DFT results

amorphous 82.2SiO₂–11.1Li₂O–6.7CaO (mol%) / r2SCAN+rVV10 (remark: a learned potential made the glass) / vibrational entropy at 300 K 1.80 k_B per atom / zero-point energy 98.3 meV/atom
amorphous Ge36Se32Te32 / r2SCAN+rVV10 (remark: a learned potential made the glass) / vibrational entropy at 300 K 5.20 k_B per atom / zero-point energy 24.4 meV/atom
amorphous 33.3In₂O₃–66.7SnO₂ (mol%) / r2SCAN+rVV10 (remark: a learned potential made the glass) / vibrational entropy at 300 K 2.53 k_B per atom / zero-point energy 64.7 meV/atom
amorphous 60.2Ga₂O₃–25In₂O₃–14.8ZnO (mol%) / r2SCAN+rVV10 (remark: a learned potential made the glass) / vibrational entropy at 300 K 2.45 k_B per atom / zero-point energy 67.2 meV/atom
amorphous B₄₀H₃₁N₂₉ (mass density 2.009 g cm⁻³) / r2SCAN+rVV10 (remark: a learned potential made the glass) / vibrational entropy at 300 K 0.725 k_B per atom / zero-point energy 190 meV/atom
amorphous SiO₀.₁₈₁N₁.₂₁₃ / r2SCAN+rVV10 (remark: a learned potential made the glass) / vibrational entropy at 300 K 1.20 k_B per atom / zero-point energy 111 meV/atom
amorphous Zr59B25Ti16 / r²SCAN (remark: a learned potential made the glass) / vibrational entropy at 300 K 3.57 k_B per atom / zero-point energy 43.6 meV/atom
amorphous W76Ni24 / r²SCAN (remark: a learned potential made the glass; some cells are partly ordered) / vibrational entropy at 300 K 4.38 k_B per atom / zero-point energy 28.0 meV/atom
amorphous Al₀.₅₅Hf₀.₄₅O₀.₈₂₇N₀.₅₉₉ / r2SCAN+rVV10 (remark: a learned potential made the glass) / vibrational entropy at 300 K 2.01 k_B per atom / zero-point energy 80.2 meV/atom
amorphous Fe₇₉B₁₄Si₄Nb₂Cu₁ / r²SCAN (remark: a learned potential made the glass) / vibrational entropy at 300 K 3.14 k_B per atom / zero-point energy 46.2 meV/atom
amorphous 52ZnO–30SiO₂–18WO₃ (mol%) / r2SCAN+rVV10 (remark: a learned potential made the glass) / vibrational entropy at 300 K 2.42 k_B per atom / zero-point energy 78.2 meV/atom
amorphous Si₀.₈₃Sr₀.₁₇O₀.₄₅₂N₀.₉₁₈ / r2SCAN+rVV10 (remark: a learned potential made the glass) / vibrational entropy at 300 K 1.62 k_B per atom / zero-point energy 101 meV/atom
amorphous 60.4SnO₂–21.3ZnO–10.1In₂O₃–8.3Ga₂O₃ (mol%) / r2SCAN+rVV10 (remark: a learned potential made the glass) / vibrational entropy at 300 K 2.48 k_B per atom / zero-point energy 66.2 meV/atom
amorphous Si₂₂Ge₁₉As₇Se₅₂ / r2SCAN+rVV10 (remark: a learned potential made the glass) / vibrational entropy at 300 K 4.31 k_B per atom / zero-point energy 35.3 meV/atom
amorphous Sb₅₇Te₄₃ / r2SCAN+rVV10 (remark: a learned potential made the glass) / vibrational entropy at 300 K 6.03 k_B per atom / zero-point energy 17.0 meV/atom
amorphous 34.2In₂O₃–29.5GeO₂–18.8SiO₂–17.4ZnO (mol%) / r2SCAN+rVV10 (remark: a learned potential made the glass) / vibrational entropy at 300 K 2.44 k_B per atom / zero-point energy 71.6 meV/atom